Calculated properties

Sn₃Sb in #123; r2SCAN+rVV10; convex hull distance ΔE_hull 60 meV atom⁻¹; atomisation energy per atom 3.25 eV atom⁻¹; total density of states (TDOS) at E_F 0.55 per eV per atom; band-structure Sommerfeld coefficient γ_band 5.20 mJ/(mol K²); D_calc 7.01 g cm⁻³; ΔE_f with SOC 0.054 eV atom⁻¹